| crystal | space group | case | method | remark | result |
|---|---|---|---|---|---|
| La2TaRh3Ge4 | P-4m2 | - | r2SCAN meta-GGA | - | CIE L* 75; colour parameter a* 1; b* value 3; metric chroma C*ab 3 |
| Ta7Cu3O19 | P6_3/m | - | r²SCAN+SOC | The undoped crystal's own electrons and holes change the coefficient by 10 μV/K or more up to 10¹⁸ per cm³ at 900 K, and the second set's often at heavier doping and lower temperature too. Those values hang on the gap, and on giving electrons and holes the same relaxation time. r2SCAN usually makes a gap too narrow. In the DFT code and without spin-orbit coupling, HSE06 gives these bands a gap of 2.45 eV | relaxation-time-normalized electrical conductivity of the undoped crystal parallel to the a axis at 900 K 0.0024 ×10¹⁸ per Ω m s |
| DyKTe2 | R-3m | (10-14) face | r2SCAN meta-GGA | 4f levels left out | surface electron affinity Eea calculated with a semilocal XC functional 3.06 eV; surface semi-local DFT ionization potential (IP) 4.70 eV |
| BAs | - | S migration by the interstitial mechanism, zinc-blende, charge 0 | RPA+ on r²SCAN's orbitals | r2SCAN's gap at that k-point is only 0.44 eV in one structure, and the RPA is unsure at small gaps; this method missed its lab check | energy barrier for migration in three dimensions 1.09 eV |
| BeZnS2 | Pmc2_1 | - | r2SCAN meta-GGA | - | largest component of the Pockels tensor 0.89 pm/V; maximum n³r 10.8 pm/V; largest n³r divided by the dielectric constant along the field 1.32 pm/V |
| Na2PdSnF8 | P-1 | - | r2SCAN meta-GGA | - | [1−10]-direction electron mass 2.2 m_e; me* at 2° from c 12 m_e |
| 1T-tin(IV) selenide | - | Ga at the Sn position (Ga_Sn), growth conditions most conducive to defect formation | r²SCAN+rVV10 with HSE06 band edges | - | ΔHf (EF = E_VBM + Eg/2) 0.99 eV |
| Au4Ag | C2/m | (110) surface, 10.3 Å film | rMS-RPBEl | - | work function 4.71 eV |
| Al2NP | Pmc2_1 | -1.5% [010] uniaxial strain | SevenNet-l3i5+D3(BJ) (machine-learned potential) | - | ΔE vs. the undeformed cell 1.016 meV atom⁻¹; uniaxial tensile stress (negative in compression) -1.551 GPa |
| Al4NiY | Pmma | - | r2SCAN meta-GGA | - | volume 17.0 A^3/atom |
| Cr3CoIr12 | P4/mmm | - | r2SCAN meta-GGA | - | nearest-neighbour Co–Ir distance 2.68 Å; smallest iridium–iridium separation d_min 2.68 Å; nearest-neighbour Cr–Ir distance 2.69 Å |
| C16H14BrCuN2O | P-1 | - | r²SCAN+rVV10 shifted to the HSE06 gap | - | calculated blueshift of the absorption onset from the bandgap 0.05 eV; photon energy at which the direct absorption coefficient reaches 10 μm⁻¹ 2.18 eV; absorption coefficient at 589 nm from direct transitions 0.22 per μm; maximum theoretical PV efficiency for a 0.5-micrometer-thick absorber (direct absorption only) 18.9 % |
| CsV3O6(TeO3)2 | P63 | - | r2SCAN meta-GGA | - | shear modulus of elasticity 26.4 GPa; Young's modulus of elasticity 66.6 GPa; Poisson's ratio 0.26; density ρ 4.68 g/cm³; bulk modulus (K) 44.3 GPa; universal anisotropy index (5G_V/GR + KV/KR − 6) 0.18 |
| VLi5Si2O8 | C2 | - | Boltzmann equation in r²SCAN+U | without scattering by spins | κL,max/κL,min at 300 K from the r²SCAN+U phonon BTE 1.17; r2SCAN+U BTE phonon thermal conductivity κph in the direction of poorest heat conduction at 300 K 4.95 W/mK; average κ_lat (r2SCAN+U, 300 K) 5.27 W/mK |
| MgHf2ZrN | P4/mmm | - | r2SCAN meta-GGA | - | avg. Im ε_inter for λ from 800 to 2500 nm 23 |
| LaAs2P | Pm | - | r²SCAN+SOC | The undoped crystal's own electrons and holes change the coefficient by 10 μV/K or more up to 10¹⁹ per cm³ at 300 K, up to 10²⁰ at 600 K and up to 10²¹ at 900 K, and the second set's often at heavier doping and lower temperature too. Those values, of which some even have their sign reversed, hang on the overlap, and on giving electrons and holes the same relaxation time. r2SCAN can close a real gap. HSE06 gives these bands no gap | undoped Seebeck coefficient at 300 K in the density-of-states scattering model -30 uV/K; undoped Seebeck coefficient at 600 K in the density-of-states scattering model -57 uV/K; undoped Seebeck coefficient at 900 K in the density-of-states scattering model -62 uV/K |